At the hybrid DFT (HSE06) level, a hydrogen–yttrium defect pair (H_i–Y_Zr) in monoclinic ZrO2 shows a metastable transition level above valence band (0/-1) of 5.11 eV, a metastable transition level below conduction band (0/-1) of 0.10 eV, a metastable transition level above valence band (-1/-2) of 3.33 eV and a metastable transition level below conduction band (-1/-2) of 1.88 eV.

According to hybrid DFT (HSE06), As on Si's site next to interstitial O in α-quartz SiO2 [P3221] (remark: the host may rearrange around As_Si–O_i(-3); As_Si–O_i(-3) may not be converged) has a metastable transition level above valence band (-2/-3) of 6.25 eV and a metastable transition level below conduction band (-2/-3) of 1.53 eV.

According to hybrid DFT (HSE06), a vacancy–magnesium defect pair (V_Sc–Mg_Sc) in C-type Sc2O3 (remark: Mg_Sc–v_Sc(-4) may not be converged) has a metastable transition level above valence band (-3/-4) of 2.12 eV and a metastable transition level below conduction band (-3/-4) of 3.57 eV.

According to DFT (r2SCAN), a gallium–calcium defect pair (Ga_i–Ca_Ga) in beta-Ga2O3 [No. 12] has a metastable transition level above valence band (+1/0) of 2.83 eV.

According to hybrid DFT (HSE06), a hydrogen–germanium defect pair (H_i–Ge_Si) in beta-Si3N4 has a metastable transition level above valence band (+1/0) of 3.69 eV, a metastable transition level below conduction band (+1/0) of 2.08 eV, a metastable transition level above valence band (0/-1) of 2.34 eV, a metastable transition level below conduction band (0/-1) of 3.43 eV, a metastable transition level above valence band (-1/-2) of 5.77 eV and a metastable transition level below conduction band (-1/-2) of 0.01 eV.

At the DFT (r2SCAN) level, a hydrogen–selenium defect pair (H_i–Se_As) in zinc-blende GaAs shows a metastable transition level above valence band (+2/+1) of 0.67 eV.

At the DFT (r2SCAN) level, a phosphorus–nitrogen defect pair (P_Si–N_C) in 3C-SiC shows a metastable transition level above valence band (+2/+1) of 1.56 eV and a metastable transition level above valence band (+1/0) of 1.50 eV.

At the hybrid DFT (HSE06) level, In on Zn's site next to a vacancy of O in wurtzite ZnO [P63mc] shows a metastable transition level above valence band (+3/+2) of 0.89 eV, a metastable transition level below conduction band (+3/+2) of 1.64 eV, a metastable transition level above valence band (+2/+1) of 0.51 eV and a metastable transition level below conduction band (+2/+1) of 2.02 eV.

At the DFT (r2SCAN) level, Ga on Hf's site next to Y on Zr's site in HfZrO4 [Pc] (an ordered alloy) (remark: Ga_Hf–Y_Zr(-4) can rearrange into a lower defect; some electrons of Ga_Hf–Y_Zr(-4) may be the host's own; the host may rearrange around Ga_Hf–Y_Zr(-4)) shows a metastable transition level above valence band (-3/-4) of 4.56 eV.

At the PBE0 level, an oxygen monovacancy in rutile GeO2 [No. 136] shows a metastable transition level above valence band (+2/+1) of 3.14 eV and a metastable transition level above valence band (+1/0) of 2.90 eV.

At the DFT (r2SCAN) level, a zinc-on-yttrium substitution in cubic Y2O3 shows a metastable transition level above valence band (-1/-2) of 4.80 eV.

According to hybrid DFT (HSE06), a hydrogen–fluorine defect pair (H_i–F_O) in HfSiO4 [No. 141] (remark: some electrons of F_O–H_i(-4) may be the host's own) has a metastable transition level above valence band (-3/-4) of 6.67 eV and a metastable transition level below conduction band (-3/-4) of 0.57 eV.